| Formula | Space group | Method | Result |
|---|---|---|---|
| mercury selenide | Cmc2₁ | DFT-LDA | unit cell volume 225.2 Å³; number of formula units Z 4 |
| Ga₂SeTe₂ | Cm | DFT (PBEsol) | unit cell volume 288.6 Å³; number of formula units Z 2; volume per atom 28.86 Å³ |
| Mg2SnSe4 | Cmmm | r²SCAN+rVV10 | unit cell volume 326.1 Å³; number of formula units Z 2 |
| Ca3EuH8 | Cmmm | DFT (r2SCAN) | unit cell volume 327.6 Å³; number of formula units Z 2; volume per atom 13.65 Å³ |
| ZnHgS₂ | R3m | DFT (PBE) | unit cell volume (hexagonal axes) 562.6 Å³; number of formula units Z 6; volume per atom 23.44 Å³ |
| HfSi2N4 | I-42d | DFT (PBEsol) | unit cell volume 288.2 Å³; number of formula units Z 4 |
| Pb2Sn2SSe3 | Pmm2 | HISS | unit cell volume 222.2 Å³; number of atoms in the cell 8; volume per atom 27.78 Å³ |
| LiHg2AlS4 | I-4 | DFT (r2SCAN) | unit cell volume 360.5 Å³; number of atoms in the cell 16 |
| platinum silicide | P4/nmm | DFT (PBEsol) | unit cell volume (Z = 2) 57.34 Å³ |
| rock-salt cerium monosulfide | - | SCAN | unit cell volume 193.0 Å³; number of formula units Z 4; volume per atom 24.12 Å³ |
| Cs2N3I | P4/mbm | DFT (PBEsol) | unit cell volume (Z = 2) 349.5 Å³ |
| Zn2TiO4 | I-42d | DFT (r2SCAN) | unit cell volume 350.6 Å³; number of atoms in the cell 28 |
| Rb2CuAuO4 | Amm2 | MACE-MPA-0+D3(BJ) (machine-learned potential) | unit cell volume (Z = 2) 332.1 Å³; volume per atom 20.76 Å³ |
| Ga₆MoNbZr₈ | I4̄2m | DFT (PBEsol) | unit cell volume (Z = 2) 590.5 Å³; volume per atom 18.45 Å³ |
| La2InGe | Amm2 | SevenNet-0 (machine-learned potential) | unit cell volume (8 atoms) 240.3 Å³ |
| WPbO₅ | Amm2 | MACE-MPA-0 (machine-learned potential) | unit cell volume (Z = 2) 220.4 Å³; volume per atom 15.74 Å³ |
| InNb₂Ti₂ | R3̄m | DFT (r2SCAN) | unit cell volume (hexagonal axes, Z = 3) 274.8 Å³ |
| Au | Fm-3m | EAM (force field) | unit cell volume (4 atoms) 67.92 Å³ |
| Hg₂RbCsSbP | P3̄m1 | AM05 | unit cell volume 412.6 Å³; number of atoms in the cell 12 |
| C15 Mo₂Zr | - | DFT (r2SCAN) | unit cell volume 437.5 Å³; number of atoms in the cell 24 |
| NbWS₂TeSe | Pm | r²SCAN+rVV10 | unit cell volume 256.2 Å³; number of formula units Z 2 |
| Zn₂Zr₇HfMg₂ | I4mm | MACE-MPA-0 (machine-learned potential) | unit cell volume (24 atoms) 517.7 Å³ |
| Nb₄SiCN₂ | I4/mmm | revPBE | unit cell volume 203.1 Å³; number of formula units Z 2 |
| InPd₂Sr | Pmma | DFT (PBEsol) | unit cell volume 176.4 Å³; number of formula units Z 2 |